Computed values

With DFT (r2SCAN), we obtain for Rh3Pb2Sb (Cmcm) a volume of the unit cell (Z = 4) of 482.6 Å³ and a volume per atom of 20.11 Å³. Calculations on AlHfTa5O16 (P2) with DFT (r2SCAN) yield a volume of the unit cell (Z = 1) of 264.3 Å³. Calculations on Zr4BN (P2/m) with DFT (r2SCAN) yield a volume of the unit cell (Z = 1) of 105.4 Å³. With PBE+U, we obtain for Li3Ni3TeO8 (R-3m) a volume of the unit cell (hexagonal axes) of 460.8 Å³, a number of formula units Z of 3 and a volume per atom of 10.24 Å³. Calculations on Lu2 Ni1 Sn6 (Cmmm) with DFT-PBE yield a volume of the unit cell (18 atoms) of 430.4 Å³. Calculations on ordered CdSe0.75Te0.25 (R-3m) with PET-MAD-S 1.6 (machine-learned potential) yield a volume of the unit cell (hexagonal axes) of 580.8 Å³, a number of atoms in the cell of 24 and a volume per atom of 24.20 Å³. With MACE-MPA-0 (machine-learned potential), we obtain for Hf2 Pd1 (I4/mmm) a volume of the unit cell (6 atoms) of 116.7 Å³ and a volume per atom of 19.45 Å³. Calculations on K1 Sn1 (Cmcm) with PET-OMat-S (machine-learned potential) yield a volume of the unit cell (Z = 4) of 337.5 Å³. Calculations on B1 Ga1 Ni3 (R-3m) with DFT (r2SCAN) yield a volume of the unit cell (hexagonal axes) of 162.0 Å³, a number of atoms in the cell of 15 and a volume per atom of 10.80 Å³. Calculations on Ba1 Cu1 S3 Y1 (Cmcm) with DFT (r2SCAN) yield a volume of the unit cell of 555.6 Å³ and a number of atoms in the cell of 24. Calculations on Nb3Ru2Al7 (Fmmm) with DFT-PBEsol yield a volume of the unit cell of 733.9 Å³ and a number of formula units Z of 4. Calculations on Hg8 Mg1 (I4/mmm) with DFT (r2SCAN) yield a volume of the unit cell of 439.1 Å³ and a number of formula units Z of 2.